DFT results

WC gives CaPdAs2O6 in R3 a volume of the conventional unit cell (hexagonal axes) of 424.9 Å³ and a number of formula units Z of 3.